Calculated properties

Task: estimate the r2SCAN+U result for FeSc(AsO$_{4}$)$_{2}$ (I$\bar{4}$m2) (remark: without LO-TO splitting).
Answer: highest-frequency Γ mode without LO–TO splitting 929 1/cm

Q: What does r2SCAN+rVV10 give for C$_{8}$H$_{2}$Mn$_{2}$O$_{6}$ (R$\bar{3}$) (remark: without LO-TO splitting)?
A: The highest-frequency Γ mode without LO–TO splitting is 3194 1/cm.

Q: What does PET-OMat-S (machine-learned potential) give for cobalt phosphosulfide (Pmn2$_{1}$) (+1% [100] uniaxial strain) (remark: without LO-TO splitting)?
A: The highest-frequency Γ mode without LO–TO splitting is 444 1/cm.

Task: estimate the rVV10 result for SbSeCl (C2/m) (remark: without LO-TO splitting).
Answer: highest-frequency Γ mode without LO–TO splitting 208 1/cm

Task: estimate the PET-OMAD-S (machine-learned potential) result for Na2HgSnSSe3 (Cm) (remark: without LO-TO splitting).
Answer: highest-frequency Γ mode without LO–TO splitting 307 1/cm

Q: What does PBEsol give for tantalum disilicide (Cmcm) (keeping the HfSi$_{2}$ lattice) (remark: without LO-TO splitting)?
A: The highest-frequency Γ mode without LO–TO splitting is 381 1/cm.

Task: estimate the r2SCAN result for La$_{3}$NbO$_{4}$Se$_{2}$F$_{2}$ (Pnma) (remark: has imaginary modes; without LO-TO splitting).
Answer: highest-frequency Γ mode without LO–TO splitting 843 1/cm

Q: What does PBEsol give for Zn2Hg4Se5Te (P3m1) (+3% biaxial strain in the (10-10) plane) (remark: without LO-TO splitting)?
A: The highest-frequency Γ mode without LO–TO splitting is 204 1/cm.

Q: What does PET-MAD-S 1.6 (machine-learned potential) give for Sc$_{4}$AsTe$_{3}$ (I4/mmm) (remark: without LO-TO splitting)?
A: The highest-frequency Γ mode without LO–TO splitting is 272 1/cm.

Task: estimate the r2SCAN+U result for Rb$_{7}$GdFe$_{6}$O$_{2}$(PO$_{4}$)$_{8}$ (P$\bar{1}$) (remark: without LO-TO splitting).
Answer: highest-frequency Γ mode without LO–TO splitting 1162 1/cm

Q: What does r2SCAN give for SrPd(PO$_{4}$)$_{2}$ (C2/c) (remark: without LO-TO splitting)?
A: The highest-frequency Γ mode without LO–TO splitting is 1186 1/cm.

Q: What does r2SCAN give for Sr3In2F12 (P4/mbm) (remark: without LO-TO splitting)?
A: The highest-frequency Γ mode without LO–TO splitting is 489 1/cm.

Q: What does r2SCAN give for barium yttrium molybdenum oxide (Ba$_{3}$Y$_{2}$MoO$_{9}$) (P$\bar{3}$m1) (remark: has imaginary modes; without LO-TO splitting)?
A: The highest-frequency Γ mode without LO–TO splitting is 802 1/cm.

Task: estimate the PET-MAD-S 1.6 (machine-learned potential) result for rhenium titanium selenide (ReTiSe$_{4}$) (Cmmm) (remark: without LO-TO splitting).
Answer: highest-frequency Γ mode without LO–TO splitting 310 1/cm

Task: estimate the r2SCAN+U result for FeVO4 (C2/m) (remark: without LO-TO splitting).
Answer: highest-frequency Γ mode without LO–TO splitting 924 1/cm

Task: estimate the r2SCAN result for indium phosphite (P6$_{3}$/m) (remark: without LO-TO splitting).
Answer: highest-frequency Γ mode without LO–TO splitting 2514 1/cm

Task: estimate the LDA+SOC result for CsKGeCl$_{6}$ (F$\bar{4}$3m) (remark: without LO-TO splitting).
Answer: highest-frequency Γ mode without LO–TO splitting 307 1/cm

Q: What does HSE06 give for ScAsO4 (I41/a) (remark: without LO-TO splitting)?
A: The highest-frequency Γ mode without LO–TO splitting is 838 1/cm.

Task: estimate the PET-MAD-S 1.6 (machine-learned potential) result for Ag$_{3}$SO$_{4}$F (P$\bar{4}$3m) (pressure: 8 GPa) (remark: without LO-TO splitting).
Answer: highest-frequency Γ mode without LO–TO splitting 1066 1/cm

Task: estimate the PET-OMAD-S (machine-learned potential) result for intermetallic TaPb$_{2}$ (Fddd) (remark: without LO-TO splitting).
Answer: highest-frequency Γ mode without LO–TO splitting 165 1/cm

Task: estimate the r2SCAN result for ordered GaP$_{0.6}$As$_{0.4}$ (Imm2) (remark: without LO-TO splitting).
Answer: highest-frequency Γ mode without LO–TO splitting 376 1/cm

Task: estimate the r2SCAN+rVV10 result for chromium tantalum oxide (Cr$_{2}$Ta$_{2}$O$_{11}$) (R$\bar{3}$m) (remark: has imaginary modes; without LO-TO splitting).
Answer: highest-frequency Γ mode without LO–TO splitting 1091 1/cm

Task: estimate the r2SCAN+D3(BJ)-ATM result for SrCdH$_{2}$O$_{2}$F$_{2}$ (Pm) (keeping the CaCdH$_{2}$O$_{2}$F$_{2}$ lattice) (remark: without LO-TO splitting).
Answer: highest-frequency Γ mode without LO–TO splitting 3560 1/cm

Task: estimate the HSE06 result for CaInSiH (P3m1) (remark: without LO-TO splitting).
Answer: highest-frequency Γ mode without LO–TO splitting 1154 1/cm